DFT results

InAg2Se2S (Cc, no. 9)
functional: r²SCAN+rVV10
closest Ag–S contact distance: 2.45 Å
closest In–S contact distance: 2.46 Å
closest Ag–Se contact distance: 2.56 Å
closest In–Se contact distance: 2.58 Å